Simulation summary

We ran DFT-PBE on Ru4Ge3Sn (R3, rhombohedral) and found that its conventional cell volume (hexagonal axes, 24 atoms) is 370.0 Å³.